Calculated properties

At the r2SCAN+rVV10 level, tetragonal MnRuP in No. 129 shows a volume of the unit cell (6 atoms) of 86.40 Å³ and a volume per atom of 14.40 Å³.
At the rigid-ion Morse (force field) level, Zr2TiSiO8 in Cmmm shows a cell volume V of 265.1 Å³ and a number of atoms in the cell of 24.
According to r2SCAN, triclinic Ca3Os2Tc2O12 in No. 1 has a unit-cell volume of 224.4 Å³ and a number of formula units Z of 1.
According to PBEsol, orthorhombic VNbO4 in No. 35 has a cell volume of 129.2 Å³ and a number of formula units Z of 2.